Q: What does DFT-r2SCAN give for the La-Ni-Pd-Al compound LaNiPdAl in R3m?
A: The formation energy relative to the convex hull is 81 meV per atom, the cohesive energy of the solid is 4.75 eV per atom, the DOS at the Fermi level is 0.58 per eV per atom, the band-structure Sommerfeld coefficient γ_band is 5.48 mJ/(mol K²) and the crystallographic density D_x is 6.96 g/cc.

Task: estimate the DFT-PBEsol result for SnPtO4 in P2/m.
Answer: softest optical mode frequency at q = 0 (negative if unstable) 124.6 1/cm, average linear CTE at 300 K 5.703 ppm/K, mean Gruneisen parameter ⟨γ⟩ (300 K) 1.222, molar heat capacity at constant pressure and 300 K 110.22 J/(mol K) and entropy S at T = 298.15 K 106.92 J/(mol K)

Task: estimate the PBEsol+DMFT result for B19 TiAu in Pmma.
Answer: linear specific heat coefficient γ 14.822 mJ/(mol K²)

Q: What does DFT-r2SCAN give for Ti3CTe3 in P21/m?
A: The formation energy relative to the convex hull is 87 meV per atom, the cohesive energy of the solid is 4.88 eV per atom, the DOS at the Fermi level is 0.37 per eV per atom, the band-structure Sommerfeld coefficient γ_band is 6.09 mJ/(mol K²), the crystallographic density D_x is 6.02 g/cc and the formation energy per atom including spin-orbit coupling is -0.803 eV per atom.